According to DFT (r2SCAN), CuAuB2S4 (P1) has a unit cell volume (Z = 1) of 135.4 Å³.
At the DFT (PBE) level, Al$_2$Co$_3$O$_{12}$Si$_3$ (#230) shows a unit cell volume (Z = 8) of 1542 Å³ and a volume per atom of 9.640 Å³.
According to hybrid DFT (HSE06), YTiPtPd (F-43m) has a unit cell volume of 296.3 Å³, a number of atoms in the cell of 16 and a volume per atom of 18.52 Å³.
According to r²SCAN+D3(BJ), VSn2Pt2S10 (P-3m1) has a unit cell volume (15 atoms) of 302.3 Å³.
At the DFT (r2SCAN) level, N$_5$Zr$_4$ (#87) shows a unit cell volume of 235.1 Å³ and a number of formula units Z of 2.
At the hybrid DFT (HSE06) level, As$_4$BeMgPb$_2$ (#82) shows a unit cell volume (Z = 2) of 414.0 Å³ and a volume per atom of 25.88 Å³.
According to DFT (r2SCAN), AsCoFe$_2$ (#123) has a unit cell volume (Z = 1) of 50.04 Å³.
At the SevenNet-0 (machine-learned potential) level, AsBa$_2$Bi$_3$Pd$_4$ (#107) (remark: doubtful: it relaxed to a cell whose proportions differ from the given one's by over 8%) shows a unit cell volume of 553.7 Å³ and a number of atoms in the cell of 20.
According to DFT (PBEsol), AlAs$_3$Ga$_2$ (#119) has a unit cell volume (12 atoms) of 276.1 Å³.
According to DFT (r2SCAN), CoInSb (#216) has a unit cell volume of 234.5 Å³ and a number of atoms in the cell of 12.
At the DFT (PBEsol) level, AlGa$_5$N$_2$P$_4$ (#156) shows a unit cell volume of 205.5 Å³, a number of formula units Z of 1 and a volume per atom of 17.13 Å³.
At the DFT (r2SCAN) level, ZrZnAl2 (P4/mmm) shows a unit cell volume (Z = 1) of 66.84 Å³.